Crystal  Symmetry  System  Theory  Remark  Result
N3 Ni1 Ti2 V2  Pmmn, orthorhombic  -  r2SCAN  -  net magnetization 0.01 μB per atom
Ag2AuGa  Pnma  -  r2SCAN  -  density of states at the Fermi energy 0.23 per eV per atom
BaSrO2  R-3m  holes  r2SCAN with spin–orbit coupling  -  peak thermoelectric power factor per relaxation time at 300 K 50 ×10¹⁰ W/(m K² s); peak thermoelectric power factor per relaxation time at 600 K 94 ×10¹⁰ W/(m K² s); peak thermoelectric power factor per relaxation time at 900 K 110 ×10¹⁰ W/(m K² s)
SrIr4P3  P4/mmm  -  r2SCAN  -  plasma energy 4.39 eV; root-mean-square Fermi velocity 6.30 ×10⁵ m/s; product of electrical resistivity ρ and carrier mean free path λ 16.7 ×10⁻¹⁶ Ω m²; lowest Drude plasma frequency 3.17 eV; largest principal plasma frequency 4.88 eV; ρ0λ along the best axis 14.0 ×10⁻¹⁶ Ω m²
Cu2 Mg2 Zn1  C2/c, monoclinic  -  r2SCAN  -  G 32.8 GPa; E 85.8 GPa; ν 0.31; calculated density 5.11 g/cm3; inverse volume compressibility 73.3 GPa; universal elastic anisotropy index 0.61
Cu6 Nb1 Se8 Ta1  F-43m, cubic  hydrogen interstitial defect (H_{i})  r2SCAN with HSE06 band edges  -  emission FWHM at 300 K for electron capture in charge state +1 0.45 eV
MoSi2(110)/Si(001) interface with Pt substituted for Mo  -  2D concentration of 0.56×10¹⁴ atoms per cm²  r2SCAN  another sort of site lies lower; an idealized interface; this method failed its lab check  E(solute at interface) − E(solute in bulk MoSi2) -1.75 eV; ΔΦBn (doped − undoped) 0.02 eV
Mo1 Se1 Te1  P-3m1, trigonal  -  rev-vdW-DF2  -  calculated density 7.32 g/cm3; decomposition energy (negative if stable) 27 meV/atom
Rh2 Sn1 Zr1  I4/mmm, tetragonal  -  r2SCAN  -  elastic stiffness C11 243 GPa; elastic stiffness C12 156 GPa; elastic stiffness C13 158 GPa; elastic stiffness C33 267 GPa; elastic stiffness C44 69.6 GPa; elastic stiffness C66 127 GPa
Ca5PtAg4  P4/mmm  -  r2SCAN  -  average interband ε₂ between 800 and 2500 nm 9.4
Cu3 Rb1 S2  C2/m, monoclinic  -  r2SCAN  -  average QTAIM charge of Rb 0.80 e; average QTAIM charge of Cu 0.38 e; average QTAIM charge of S -0.97 e
C9H27Si3Sn  R32, rhombohedral  -  r2SCAN+rVV10  -  hole effective mass mh* in the (001) plane 4.4 m₀; c-axis hole effective mass 3.4 m₀
InNb4O5F  P4/mmm  -  r2SCAN  -  reflectance (λ = 450 nm) 29 %; reflectance (λ = 550 nm) 44 %; reflectance (λ = 633 nm) 43 %; reflectance (λ = 650 nm) 43 %
Ge1 K2 O6 U1  P42/m, tetragonal  holes in the valence band  r2SCAN with spin–orbit coupling  -  peak thermoelectric power factor per relaxation time at 300 K 5.7 ×10¹⁰ W/(m K² s); peak thermoelectric power factor per relaxation time at 600 K 9.0 ×10¹⁰ W/(m K² s); peak thermoelectric power factor per relaxation time at 900 K 8.9 ×10¹⁰ W/(m K² s)
Bi1 O3 Y3  C2/m, monoclinic  bismuth vacancy defect (v_{Bi}), at the allowed chemical potentials that minimize its formation energy  r2SCAN with HSE06 band edges  -  formation energy ΔEf with the Fermi level at the center of the bandgap 0.46 eV
Ge1 Nb1 Ru1  P-62m, hexagonal  -  r2SCAN  -  ρλ along the worst axis 29.9 ×10⁻¹⁶ Ω m²
Cd1 Hg1 Te2  R3m, rhombohedral  -  r2SCAN+rVV10  may be too low, without LO-TO splitting  high-frequency edge of the phonon DOS 156 1/cm
Cl5 F1 Rb2 Si1  I4mm, tetragonal  -  r2SCAN+rVV10  -  convex hull distance ΔE_hull 12 meV/atom; atomisation energy per atom 3.66 eV per atom; calculated density 2.93 g/cm3
NbVW2  F-43m  -  r2SCAN  -  density of states at the Fermi energy 0.82 per eV per atom
Cs1 H6 N2 Te1  C2/c, monoclinic  -  r2SCAN+rVV10  -  average atomic basin volume of cesium from Bader analysis 38.3 Å³; average atomic basin volume of nitrogen from Bader analysis 18.9 Å³; average atomic basin volume of hydrogen from Bader analysis 4.2 Å³; average atomic basin volume of tellurium from Bader analysis 45.4 Å³
Cu3FeS4  I-42m  (103) surface  r2SCAN  -  work function 5.78 eV
CuInSe2  P-4m2  -  r2SCAN+rVV10  -  lattice vibrational free energy at 50 K 24 meV/atom; lattice vibrational free energy at 100 K 18 meV/atom; lattice vibrational free energy at 298 K -43 meV/atom; lattice vibrational free energy at 600 K -197 meV/atom; lattice vibrational free energy at 1000 K -461 meV/atom
F4 Ge1 Mn1  C2/c, monoclinic  -  r2SCAN+U  -  convex hull distance ΔE_hull 160 meV/atom; calculated density 4.12 g/cm3
Li1 Mo1 S2  P-1, triclinic  -  r2SCAN  -  net magnetization 0.00 μB per atom